Simulation summary

intermetallic La₃Mn₄Sn₄ in Immm, #71 | HSE (remark: not the ground state) | magnetic moment per formula unit 17.10 μB
iron cobalt boride FeCoB₂ in Amm2, #38 | GGA-PBEsol (remark: other calculations of this phase find no net moment) | magnetic moment per formula unit 0.63 μB
intermetallic Ni₃BeZn₂ in P4/mmm, #123 | r²SCAN | magnetic moment per formula unit 0.00 μB
layered lithium chromite in R3̄m, #166 | HSE | magnetic moment per formula unit 0.00 μB
titanium tin silicide TiSnSi in C2/c, #15 | r²SCAN | magnetic moment per formula unit 0.00 μB
Rb₂Te₂Br in I4/mmm, #139 | GGA-PBEsol | magnetic moment per formula unit 0.00 μB
VSSe in P6̄m2, #187 | DFT-LDA | magnetic moment per formula unit 0.42 μB
SrRuO₄F in C2/m, #12 | r²SCAN (remark: other calculations of this phase find no net moment) | magnetic moment per formula unit 1.00 μB
Sr₃N₂ (tristrontium dinitride) in Immm, #71 | r²SCAN | magnetic moment per formula unit 0.00 μB
iridium germanide Ir₅Ge₃ in Pbam, #55 | r²SCAN | magnetic moment per formula unit 0.00 μB
yttrium titanium manganese oxide Y₄TiMn₃O₁₄ in R3̄m, #166 | PBE+U (remark: another spin order may be lower) | magnetic moment per formula unit 9.00 μB
strontium manganese hafnium oxide Sr₂MnHfO₆ in I4/m, #87 | r2SCAN+U | magnetic moment per formula unit 0.00 μB
α-germanium(II) sulfide | r2SCAN+D4 | magnetic moment per formula unit 0.00 μB
intermetallic MnPtAu₆ in C2/m, #12 | r²SCAN | magnetic moment per formula unit 4.44 μB
LaMnOSe₂ in C2/m, #12 | r²SCAN | magnetic moment per formula unit 4.01 μB
Al₂Ge₃O₉ in C2/c, #15 | HSE | magnetic moment per formula unit 0.00 μB